Within SevenNet-l3i5 (machine-learned potential), Cr₂V₃ (I4/mmm, No. 139) is found to have a unit cell volume of 125.2 Å³ and a number of formula units Z of 2.

Within r2SCAN+rVV10, Cd₂Ba₃Sb₄ (C2/m, No. 12) is found to have a unit-cell volume of 625.9 Å³, a number of atoms in the cell of 18 and a volume per atom of 34.77 Å³.

CdZn3STe3 (Pm) was studied in Stillinger-Weber (force field), where its volume of the conventional unit cell equals 437.7 Å³ and its number of atoms in the cell equals 16.

Within PBEsol, Ba2LaRuO6 (R-3) is found to have a unit cell volume (hexagonal axes) of 463.0 Å³, a number of atoms in the cell of 30 and a volume per atom of 15.43 Å³.

Within LDA, beta-quartz silicon dioxide is found to have a unit cell volume of 122.7 Å³ and a number of atoms in the cell of 9.

Pb7SnTe8 (Fm-3m) was studied in MACE-MPA-0 (machine-learned potential), where its unit-cell volume equals 2244 Å³ and its number of atoms in the cell equals 64.

Within HSE06, Sn₃Mg₄Ca₄Ge (I4mm, No. 107) is found to have a unit cell volume (24 atoms) of 641.0 Å³ and a volume per atom of 26.71 Å³.

Within r2SCAN, Au₃Sr₂As (Fmmm, No. 69) is found to have a unit cell volume of 1209 Å³ and a number of formula units Z of 8.

Within r2SCAN, niobium indium carbide MAX phase is found to have a unit cell volume of 126.5 Å³, a number of atoms in the cell of 8 and a volume per atom of 15.81 Å³.

Within r2SCAN, Ta3AgSi (P21/m) is found to have a conventional cell volume (Z = 16) of 1349 Å³.

LiK₂CsCl₄ (Cmmm, No. 65) was studied in r2SCAN+D3(BJ), where its unit cell volume equals 460.8 Å³, its number of formula units Z equals 2 and its volume per atom equals 28.80 Å³.

Pt₃NiPd₈ (P1, No. 1) was studied in PBEsol, where its unit-cell volume (Z = 1) equals 173.3 Å³ and its volume per atom equals 14.45 Å³.

ZnSeO3 (Pnma) was studied in PBEsol, where its unit cell volume equals 225.7 Å³, its number of formula units Z equals 4 and its volume per atom equals 11.28 Å³.

NaClO₃ (sodium chlorate) (P2₁3, No. 198) was studied in HSEsol, where its conventional cell volume (20 atoms) equals 277.2 Å³.

Within PBEsol, rock-salt PbTe (Fm-3m) is found to have a cell volume of 267.6 Å³ and a number of atoms in the cell of 8.

NiPSe3 (C2/m) was studied in r2SCAN+rVV10, where its unit cell volume equals 429.6 Å³ and its number of formula units Z equals 4.

Within PBEsol, TaSi₃C₄ (Pm, No. 6) is found to have a unit-cell volume of 124.0 Å³ and a number of formula units Z of 1.

Within rSCAN, Al₂Cu₂SSe₃ (C2, No. 5) is found to have a unit cell volume of 331.7 Å³, a number of formula units Z of 2 and a volume per atom of 20.73 Å³.

Within r2SCAN, BiLuBa₂O₆ (R-3, No. 148) is found to have a cell volume V (hexagonal axes) of 464.9 Å³ and a number of formula units Z of 3.

AuCuLaGe₂ (I-4m2, No. 119) was studied in PET-MAD-S 1.6 (machine-learned potential), where its conventional cell volume (Z = 2) equals 193.7 Å³.

MoSeS (Pmma) was studied in r2SCAN, where its cell volume V (Z = 4) equals 244.7 Å³.

Within HSE06, InPt₂Mg (I4/mmm, No. 139) is found to have a cell volume V (8 atoms) of 131.7 Å³.

CuKH₃ (I4/mmm, No. 139) was studied in MS1, where its unit cell volume (20 atoms) equals 250.8 Å³ and its volume per atom equals 12.54 Å³.

ReWSc (Imma, No. 74) was studied in r2SCAN, where its volume of the unit cell (Z = 4) equals 212.9 Å³.

Within PBE, Ga2Al2PSb3 (R3m) is found to have a cell volume (hexagonal axes) of 670.9 Å³, a number of formula units Z of 3 and a volume per atom of 27.95 Å³.

CrCoN₂ (P6₃mc, No. 186) was studied in PBEsol, where its conventional cell volume (8 atoms) equals 66.02 Å³.

Within PBEsol, NbZr2Ta5Si4 (Cmm2) is found to have a volume of the conventional unit cell of 395.7 Å³ and a number of atoms in the cell of 24.

RuFe₄Ta (F-43m, No. 216) was studied in r2SCAN, where its cell volume (Z = 4) equals 313.2 Å³.

Within r2SCAN, SrAgF4 (I4/mcm) is found to have a unit cell volume of 368.9 Å³ and a number of atoms in the cell of 24.

GaPtSi (P4/nmm, No. 129) was studied in PBEsol, where its cell volume (Z = 2) equals 99.33 Å³.

Within PBEsol, Ge₃Te₄ (C2/m, No. 12) is found to have a volume of the conventional unit cell (14 atoms) of 377.6 Å³.

WCrCl₆ (R-3, No. 148) was studied in PBEsol (remark: not the ground state), where its unit cell volume (hexagonal axes, Z = 3) equals 494.4 Å³.